Simulation summary

* PdPtGe (palladium platinum germanide) [Cm, No. 8], Ge-site Pb (next to 4 Pd and 5 Pt), 1-in-9 replacement: LDA density of states within about 0.4 eV of the Fermi energy 0.224 states/eV per atom